Calculated properties

With DFT-PBEsol, we obtain for YF3 (Pm-3m) a cell volume of 81.23 Å³, a number of atoms in the cell of 4 and a volume per atom of 20.31 Å³.
With PET-OMat-S (machine-learned potential), we obtain for NbScSi4 (F222, no. 22) a cell volume (24 atoms) of 372.4 Å³ and a volume per atom of 15.52 Å³.
Calculations on CrMoW2 (Fm-3m, no. 225) with DFT-PBEsol yield a cell volume (Z = 4) of 232.5 Å³.
With OFR2, we obtain for CaCs2TeS (Ima2, no. 46) a cell volume of 846.7 Å³ and a number of formula units Z of 4.
With DFT-HSE06, we obtain for ZrHfAsP (P-6m2, no. 187) a cell volume of 151.3 Å³ and a number of atoms in the cell of 8.
Calculations on MgHfP2 (R-3m) with DFT-PBE yield a cell volume (hexagonal axes, Z = 3) of 227.5 Å³.
With r2SCAN+rVV10, we obtain for Pd3Se (I-42m) a cell volume (Z = 8) of 503.7 Å³.
Calculations on ScSbSe (I4/mmm, no. 139) with DFT-HSE06 yield a cell volume (12 atoms) of 274.3 Å³ and a volume per atom of 22.86 Å³.